Computed values

When H in an interstitial position (H_i) in Bi6TeO12 (#148) is calculated with r2SCAN+rVV10 with HSE06 band edges (remark: further charges may be stable), the transition level ε(1+/1-) measured from the VBM is 2.36 eV and the transition level ε(1+/1-) measured down from the CBM is 1.17 eV. When GaTaO4 (gallium orthotantalate) (#12) is calculated with r2SCAN meta-GGA, the vibrational contribution to the free energy at 50 K is 71 meV per atom, the vibrational contribution to the free energy at 100 K is 70 meV per atom, the vibrational contribution to the free energy at 200 K is 61 meV per atom, the vibrational contribution to the free energy at 298 K is 45 meV per atom, the vibrational contribution to the free energy at 600 K is -40 meV per atom and the vibrational contribution to the free energy at 1000 K is -206 meV per atom. We ran MACE-MPA-0 (machine-learned potential) on La3ScTi5Ga6 (#22) and found that its bulk modulus B0 is 60 GPa. We ran r2SCAN meta-GGA on Sc2AuS (#63) and found that its N(EF) with SOC is 0.52 per eV per atom. We ran r2SCAN meta-GGA on UCoSn (P-62m) and found that its CIE 1976 lightness is 79, its CIELAB red-green coordinate a* is -2, its b* value is 4 and its CIE 1976 a,b chroma is 4. We ran r2SCAN+U on Sr3FeTc2O9 (P-3m1) and found that its formation energy from the elements is -2.5 eV per atom. When superfluorous phase B (Mg10Si3O14F4) is calculated with r2SCAN meta-GGA, the C44 is 96.7 GPa, the C55 is 104 GPa and the C66 is 92.1 GPa. When NaBrF6 (#12) is calculated with r2SCAN+rVV10 shifted to the HSE06 gap, the principal refractive index at 589 nm (35° from a) is 1.75, the nb(589 nm) is 1.78 and the RI at 589 nm (47° from the c axis) is 1.81. We ran r2SCAN meta-GGA on RhF4 (Fdd2) and found that its bulk modulus B0 is 40 GPa. When Zr2NbRuN4 (#25) is calculated with r2SCAN+rVV10, the density of states within about 0.2 eV of the Fermi energy is 0.576 states/eV per atom. We ran DFT (PBEsol) on lanthanum zirconium oxide pyrochlore ((001) biaxial strain, ε = -1%) and found that its hole eff. mass (directional harmonic avg.) is 0.804 m0, its E(ε) − E(0) is 2.671 meV per atom and its average of the two in-plane principal stresses (tension taken as positive) is -3.068 GPa. We ran r2SCAN meta-GGA on Cu2InO4 (I41/a) and found that its average on-site harmonic force constant for copper is 329 N/m, its average on-site harmonic force constant for indium is 177 N/m and its average on-site harmonic force constant for oxygen is 209 N/m.